Simulation summary

At the r2SCAN+rVV10 level, Rb5Hf24Cl29 (C2/m) shows a total spin moment per formula unit of 0.00 μB.
According to DFT (r2SCAN), NiPdPtFe (I4̄m2) has a total spin moment of 4.78 μB/formula unit.
According to DFT-PBEsol, AlFe₄Co₈Si₃ (Pm3̄m) (remark: another spin order may be lower) has a total spin moment per formula unit of 20.83 μB.
According to DFT-PBE, PtYGe (Pnma) has a magnetic moment per formula unit of 0.00 μB.